At the r2SCAN level, Co₆BP (C2) shows a magnetisation of 1.21 T and a spin polarisation at Fermi level of -47 %.

At the r²SCAN+U+rVV10 level, K₅V₃Br₁₂ (P6̄2m) shows a magnetisation of 0.16 T and a spin polarisation at Fermi level of 100 %.

At the r²SCAN+U level, CaCo(SeO₄)₂ (R3̄) shows a magnetisation of 0.24 T.

According to r²SCAN+U, Sr₃NiRhO₆ (R3̄c) has a magnetisation of 0.079 T.

According to r2SCAN, Cr₂Ni₉Zn (P4/mmm) has a magnetisation of 0.24 T and a spin polarisation at Fermi level of 86 %.

At the r2SCAN level, FePd8 (I4/mmm) shows a magnetisation of 0.56 T and a spin polarisation at Fermi level of -64 %.

According to r2SCAN, NiPd₄Pt (P2/m) has a magnetisation of 0.37 T and a spin polarisation at Fermi level of -58 %.

At the r2SCAN level, Fe₃RhAs₈ (P2/m) shows a magnetisation of 0.022 T and a spin polarisation at Fermi level of -10 %.

At the r²SCAN+U+rVV10 level, Cs₃CuBr₅ (I422) shows a magnetisation of 0.034 T.

According to r2SCAN, YPtCrO₆ (P3̄1c) has a magnetisation of 0.11 T and a spin polarisation at Fermi level of 100 %.

According to r2SCAN, Sc2FePd9 (P4/mmm) has a magnetisation of 0.29 T and a spin polarisation at Fermi level of -22 %.

According to r²SCAN+U, Tl₂Co(H₂P₂O₇)₂·2H₂O (P1̄) has a magnetisation of 0.094 T.

At the r²SCAN+U level, KNa₂VF₆ (P2₁/c) shows a magnetisation of 0.16 T.

According to r²SCAN+rVV10, C₁₈H₃₈Cl₄CrO₄Zn₂ (P1̄) has a magnetisation of 0.076 T.

At the r²SCAN+rVV10 level, NiVTe (P3̄m1) shows a magnetisation of 0.026 T and a spin polarisation at Fermi level of 42 %.

At the r2SCAN level, Ca₄Pu₃ZrN₈ (R3̄m) shows a magnetisation of 0.60 T.

According to r²SCAN+U, AcNiReO6 (P312) has a magnetisation of 0.19 T.

According to r2SCAN, BaPuF₆ (Fm3̄m) has a magnetisation of 0.22 T.

According to r2SCAN, Nb6InBi (Pm-3) has a magnetisation of 0.049 T and a spin polarisation at Fermi level of -9 %.

At the r2SCAN level, Rh2CoAl (Fm-3m) shows a magnetisation of 0.67 T.

According to r2SCAN, RhPd₁₄Pt (Amm2) has a magnetisation of 0.39 T and a spin polarisation at Fermi level of -70 %.

According to r2SCAN, Fe₅Co (P1̄) has a magnetisation of 2.52 T and a spin polarisation at Fermi level of -53 %.

At the r2SCAN level, RbEuMo₂O₈ (P4/nnc) shows a magnetisation of 0.37 T.

According to r²SCAN+U, Tl2HgUBr6 (P1) has a magnetisation of 0.056 T.